{"formula": "Ba3MnFe2O9", "sg": "#164", "xc": "r2SCAN", "crystal density [g/cm³]": 6.23, "signed distance to the hull of all other phases (positive above) [meV atom⁻¹]": 15, "E_coh per atom [eV/atom]": 5.32, "density of states at the Fermi level [per eV per atom]": 0.15}
{"formula": "TaTiCo6", "sg": "#187", "xc": "PBEsol", "lowest Γ-point phonon frequency excluding acoustic modes (imaginary reported as negative) [1/cm]": 124.1, "phonon-induced electrical resistivity parallel to the basal plane at 300 K [micro-ohm cm]": 19.70, "ρc (phonon-limited, 300 K) [micro-ohm cm]": 17.79, "electron-phonon coupling strength λ": 0.287, "electron mean free path λ (300 K) [nm]": 5.324}